Calculated properties

Ca4AsNSe in I4mm, holes | r2SCAN+SOC | Seebeck coefficient at 300 K (doping 1e+18 per cm³) 456 μV/K | Seebeck coefficient at 300 K (doping 1e+19 per cm³) 268 μV/K | Seebeck coefficient at 300 K (doping 1e+20 per cm³) 121 μV/K | Seebeck coefficient at 300 K (doping 1e+21 per cm³) 39 μV/K
CrAuTe4 in P2/m, monoclinic | r2SCAN+rVV10 | volume 27.7 Å³ per atom
FeLaGe3 in I4mm, tetragonal | r2SCAN | absorption of a small sphere in water (400 to 700 nm) 12 μm²/μm³ | absorption of a small sphere in water (700 to 1350 nm) 4.1 μm²/μm³
Ti1.5Zr1.5Si in P4_2/n, tetragonal, randomly mixed alloy | r2SCAN | mixing energy 47.6 meV/atom | interaction parameter 0.254 eV per shared site | density 5.28 g/cm³ | volume above Vegard's law 0.9 %